Simulation summary

Calculations on Lu1 Ni2 Si2 (I4/mmm) with r2SCAN yield an RMS Fermi velocity v_F,rms of 4.82 10⁵ m/s.
Calculations on Hg2 Pb1 Pd5 (P4/mmm) with r2SCAN yield an RMS Fermi velocity v_F,rms of 4.30 10⁵ m/s and a plasma frequency anisotropy ω_p,mid/ω_p,min of 1.3.